Formula & Symmetry & Theory & Remark & Result \\
\hline
Ni$_3$Rb$_2$S$_4$ & Fmmm & PBEsol & - & volume of the unit cell 778.5 Å³; number of formula units Z 4 \\
tetragonal rutile vanadium dioxide & - & PET-OMat-S (machine-learned potential) & doubtful: it relaxed to a cell whose proportions differ from the given one's by over 8% & conventional cell volume (6 atoms) 61.81 Å³ \\